DFT results

We ran r²SCAN on Rh4As4Te3Se [R3, #146] and found that its unit-cell volume (hexagonal axes) is 697.7 Å³ and its number of atoms in the cell is 36.
We ran optB86b-vdW on PdHfS4 (palladium hafnium sulfide) [P-3m1, #164] and found that its conventional cell volume (6 atoms) is 122.0 Å³ and its volume per atom is 20.34 Å³.
When Mn2Co2N [Cmmm] is calculated with GGA-PBE, the unit cell volume is 103.9 Å³, the number of formula units Z is 2 and the volume per atom is 10.39 Å³.
When Ag2TeS [Cmc2_1, #36] is calculated with r²SCAN+rVV10, the unit cell volume is 387.8 Å³ and the number of formula units Z is 4.